Calculated properties

Q: What does ensemble Monte Carlo (on r2SCAN's valleys corrected by HSE06) give for trigonal CaZn<sub>2</sub>N<sub>2</sub> (space group P-3m1, No. 164)?
A: The electron ⟨v⟩ over the first 50 nm travelled at F = 100 kV/cm is 2.07 10⁷ cm/s and the v<sub>drift</sub> (electrons, F = 100 kV/cm) is 2.30 10⁷ cm/s.